Simulation summary

Ca2Ga2O2Se3 in P-3m1 was studied in r2SCAN+rVV10, where its hydrostatic pressure coefficient of the energy gap equals 24.4 meV/GPa, its calculated dE_g/d ln V equals -0.94 eV, its calculated volume deformation potential of the minimum direct band gap equals -0.94 eV and its K equals 38.6 GPa.
SrVOF5 in Pbcm was studied in DFT (r2SCAN), where its hydrostatic pressure coefficient of the energy gap equals -25.8 meV/GPa, its calculated dE_g/d ln V equals 1.07 eV, its calculated volume deformation potential of the minimum direct band gap equals 1.00 eV and its K equals 41.4 GPa.
C18H20N4O8 in P-1 was studied in r2SCAN+rVV10, where its hydrostatic pressure coefficient of the energy gap equals -124 meV/GPa, its calculated dE_g/d ln V equals 1.64 eV, its calculated volume deformation potential of the minimum direct band gap equals 1.53 eV and its K equals 13.3 GPa.
SrGe3Se4 in Pm was studied in r2SCAN+rVV10, where its hydrostatic pressure coefficient of the energy gap equals -30.9 meV/GPa, its calculated dE_g/d ln V equals 1.16 eV, its calculated volume deformation potential of the minimum direct band gap equals 1.16 eV and its K equals 37.6 GPa.
GaPO3S in P1 was studied in DFT (r2SCAN), where its hydrostatic pressure coefficient of the energy gap equals 39.3 meV/GPa, its calculated dE_g/d ln V equals -1.07 eV, its calculated volume deformation potential of the minimum direct band gap equals -2.71 eV and its K equals 27.3 GPa.
Zn2SiSe4 in I-42m was studied in DFT (r2SCAN), where its hydrostatic pressure coefficient of the energy gap equals 127 meV/GPa, its calculated dE_g/d ln V equals -5.41 eV and its K equals 42.7 GPa.
TaMoO4 in I41md was studied in r2SCAN+U, where its hydrostatic pressure coefficient of the energy gap equals -14.7 meV/GPa, its calculated dE_g/d ln V equals 3.45 eV, its calculated volume deformation potential of the minimum direct band gap equals 0.97 eV, its relative change in magnetic moment per unit volumetric strain, (dM/M)/(dV/V) equals 0.10 and its K equals 234 GPa.
Within DFT (r2SCAN), horváthite-(Y) (NaY(CO3)F2) is found to have a hydrostatic pressure coefficient of the energy gap of 16.2 meV/GPa, a calculated dE_g/d ln V of -1.21 eV, a calculated volume deformation potential of the minimum direct band gap of -0.88 eV and a K of 74.5 GPa.
Within r2SCAN+rVV10, C16H22La2O14P4 in P-1 is found to have a hydrostatic pressure coefficient of the energy gap of -58.6 meV/GPa, a calculated dE_g/d ln V of 1.89 eV, a calculated volume deformation potential of the minimum direct band gap of 2.04 eV and a K of 32.2 GPa.
C12H12NaO12Yb in C2221 was studied in r2SCAN+rVV10, where its hydrostatic pressure coefficient of the energy gap equals 50.8 meV/GPa, its calculated dE_g/d ln V equals -1.95 eV, its calculated volume deformation potential of the minimum direct band gap equals -1.95 eV and its K equals 38.4 GPa.
CaZnF4 in Cmc21 was studied in DFT (r2SCAN), where its hydrostatic pressure coefficient of the energy gap equals 4.3 meV/GPa, its calculated dE_g/d ln V equals -0.31 eV, its calculated volume deformation potential of the minimum direct band gap equals -2.51 eV and its K equals 72.2 GPa.
Within r2SCAN+rVV10, C13H8BrNOS in P21 is found to have a hydrostatic pressure coefficient of the energy gap of -69.3 meV/GPa, a calculated dE_g/d ln V of 0.74 eV, a calculated volume deformation potential of the minimum direct band gap of 1.07 eV and a K of 10.7 GPa.
AuPS2 in Cm was studied in r2SCAN+rVV10, where its hydrostatic pressure coefficient of the energy gap equals -20.9 meV/GPa, its calculated dE_g/d ln V equals 0.60 eV, its calculated volume deformation potential of the minimum direct band gap equals 0.76 eV and its K equals 28.9 GPa.
(NH4)2PdCl6 (ammonium hexachloropalladate) in P21/c was studied in r2SCAN+rVV10, where its hydrostatic pressure coefficient of the energy gap equals -107 meV/GPa, its calculated dE_g/d ln V equals 2.12 eV, its calculated volume deformation potential of the minimum direct band gap equals 2.12 eV and its K equals 19.8 GPa.
SrBiO2Br in Cmcm was studied in DFT (r2SCAN), where its hydrostatic pressure coefficient of the energy gap equals -13.8 meV/GPa, its calculated dE_g/d ln V equals 0.53 eV, its calculated volume deformation potential of the minimum direct band gap equals -2.05 eV and its K equals 38.3 GPa.
α-sodium aluminate in R-3m was studied in DFT (r2SCAN), where its hydrostatic pressure coefficient of the energy gap equals 73.4 meV/GPa, its calculated dE_g/d ln V equals -10.9 eV, its calculated volume deformation potential of the minimum direct band gap equals -10.3 eV and its K equals 148 GPa.